DFT results

Calculations on GeSnSe2 [C2/m] with PET-OMAD-S (machine-learned potential) yield a unit cell volume of 191.5 Å³ and a number of atoms in the cell of 8. Calculations on Bi3FeO6 [#36] with r2SCAN+U yield a unit cell volume of 617.2 Å³ and a number of formula units Z of 4. Calculations on RuNF2 [#15] with r2SCAN+rVV10 yield a unit cell volume of 384.0 Å³, a number of atoms in the cell of 32 and a volume per atom of 12.00 Å³. With DFT-PBE, we obtain for Eu2VBr6 [#148] a unit cell volume (hexagonal axes) of 1000 Å³ and a number of atoms in the cell of 27. Calculations on Ba5SrS4O2 [#12] with r2SCAN+D3(BJ)-ATM yield a unit cell volume (24 atoms) of 671.2 Å³ and a volume per atom of 27.97 Å³. With DFT-HSE06, we obtain for MgIn2Te4 [#87] a unit cell volume (14 atoms) of 505.2 Å³. With DFT-r2SCAN, we obtain for MgRuO4 [P21/c] a unit cell volume (Z = 2) of 128.3 Å³. With PET-OMat-S (machine-learned potential), we obtain for TiMn4Ga [F-43m] a unit cell volume of 296.8 Å³ and a number of formula units Z of 4.